BaGaN (Pmma, no. 51) | r2SCAN+rVV10 | formation energy relative to the convex hull: 38 meV per atom | cohesive energy (E_coh): 4.05 eV per atom | DOS at EF: 0.16 per eV per atom | bare linear specific-heat coefficient γb: 1.11 mJ/(mol K²) | theoretical density: 5.41 g/cm^3
IrPdPt3 (P-1, no. 2) | DFT (r2SCAN) | formation energy relative to the convex hull: 49 meV per atom | cohesive energy (E_coh): 5.63 eV per atom | DOS at EF: 1.52 per eV per atom | bare linear specific-heat coefficient γb: 17.95 mJ/(mol K²) | theoretical density: 19.62 g/cm^3 | energy of formation including the spin-orbit interaction: 0.021 eV per atom
Mg3Ag3Ga2 (P-62m, no. 189) | DFT (r2SCAN) | formation energy relative to the convex hull: 62 meV per atom | cohesive energy (E_coh): 2.54 eV per atom | DOS at EF: 0.23 per eV per atom | bare linear specific-heat coefficient γb: 4.40 mJ/(mol K²) | theoretical density: 6.09 g/cm^3
Ag5Zn3 (P4/mmm, no. 123) | DFT (r2SCAN) | formation energy relative to the convex hull: 14 meV per atom | cohesive energy (E_coh): 2.37 eV per atom | DOS at EF: 0.27 per eV per atom | bare linear specific-heat coefficient γb: 5.04 mJ/(mol K²) | theoretical density: 9.55 g/cm^3
Rh8Zn5B4 (Cmmm, no. 65) | DFT (r2SCAN) | formation energy relative to the convex hull: 5 meV per atom | cohesive energy (E_coh): 4.92 eV per atom | DOS at EF: 0.23 per eV per atom | bare linear specific-heat coefficient γb: 9.0 mJ/(mol K²) | theoretical density: 9.78 g/cm^3
BaAgAuZn2 (Imm2) | DFT (r2SCAN) | formation energy relative to the convex hull: 64 meV per atom | cohesive energy (E_coh): 2.60 eV per atom | DOS at EF: 0.45 per eV per atom | bare linear specific-heat coefficient γb: 5.35 mJ/(mol K²) | theoretical density: 8.28 g/cm^3 | energy of formation including the spin-orbit interaction: -0.351 eV per atom
Na3NiRh3O8 (R-3m) | r2SCAN+U | formation energy relative to the convex hull: 25 meV per atom | DOS at EF: 0.26 per eV per atom | bare linear specific-heat coefficient γb: 9.2 mJ/(mol K²) | theoretical density: 5.58 g/cm^3
CuIrTeO6 (P-31c) | DFT (r2SCAN) | formation energy relative to the convex hull: 93 meV per atom | cohesive energy (E_coh): 4.21 eV per atom | DOS at EF: 0.38 per eV per atom | bare linear specific-heat coefficient γb: 8.01 mJ/(mol K²) | theoretical density: 7.92 g/cm^3 | energy of formation including the spin-orbit interaction: -0.840 eV per atom
ScZr4Co5 (P4/mmm) | DFT (r2SCAN) | formation energy relative to the convex hull: 4 meV per atom | cohesive energy (E_coh): 5.37 eV per atom | DOS at EF: 0.49 per eV per atom | bare linear specific-heat coefficient γb: 11.5 mJ/(mol K²) | theoretical density: 7.14 g/cm^3
CrNi5Ir6 (C2/m, no. 12) | DFT (r2SCAN) | formation energy relative to the convex hull: 92 meV per atom | cohesive energy (E_coh): 5.79 eV per atom | DOS at EF: 1.02 per eV per atom | bare linear specific-heat coefficient γb: 28.9 mJ/(mol K²) | theoretical density: 16.47 g/cm^3 | energy of formation including the spin-orbit interaction: -0.015 eV per atom
La4PdS7 (C2/m, no. 12) | DFT (r2SCAN) | formation energy relative to the convex hull: 88 meV per atom | cohesive energy (E_coh): 5.46 eV per atom | DOS at EF: 0.13 per eV per atom | bare linear specific-heat coefficient γb: 3.7 mJ/(mol K²) | theoretical density: 4.92 g/cm^3
Y8As4Se3 (C2/m, no. 12) | r2SCAN+rVV10 | formation energy relative to the convex hull: 39 meV per atom | cohesive energy (E_coh): 5.49 eV per atom | DOS at EF: 0.44 per eV per atom | bare linear specific-heat coefficient γb: 15.8 mJ/(mol K²) | theoretical density: 5.48 g/cm^3
Sc3PtC (Imma) | DFT (r2SCAN) | formation energy relative to the convex hull: 7 meV per atom | cohesive energy (E_coh): 5.96 eV per atom | DOS at EF: 0.92 per eV per atom | bare linear specific-heat coefficient γb: 10.85 mJ/(mol K²) | theoretical density: 6.52 g/cm^3 | energy of formation including the spin-orbit interaction: -0.888 eV per atom
La2Ir3CuGa4 (P-4m2) | DFT (r2SCAN) | formation energy relative to the convex hull: 46 meV per atom | cohesive energy (E_coh): 5.15 eV per atom | DOS at EF: 0.67 per eV per atom | bare linear specific-heat coefficient γb: 15.8 mJ/(mol K²) | theoretical density: 10.54 g/cm^3 | energy of formation including the spin-orbit interaction: -0.697 eV per atom
ordered Ta0.5Nb2.5C2 (C2/m, no. 12) | DFT (r2SCAN) | formation energy relative to the convex hull: 56 meV per atom | cohesive energy (E_coh): 7.67 eV per atom | DOS at EF: 0.28 per eV per atom | bare linear specific-heat coefficient γb: 3.35 mJ/(mol K²) | theoretical density: 8.83 g/cm^3 | energy of formation including the spin-orbit interaction: -0.612 eV per atom
SrY3S4 (Cmmm, no. 65) | DFT (r2SCAN) | formation energy relative to the convex hull: 38 meV per atom | cohesive energy (E_coh): 5.52 eV per atom | DOS at EF: 0.39 per eV per atom | bare linear specific-heat coefficient γb: 7.36 mJ/(mol K²) | theoretical density: 4.48 g/cm^3